First-principles data

Calculations on Ti4Mo3 [Cm] (pressure: 10 GPa) with HSE06 yield a computed band gap of 0.00 eV.

When LiSrBO3 (P21/c) is measured, the optical gap is 5.81 eV (powder, Gd-doped phosphor study, sol-gel, diffuse reflectance). Calculations on LiSrBO3 [P21/c] (with r2SCAN cell and atomic positions) with r2SCAN0 yield a computed band gap of 7.33 eV.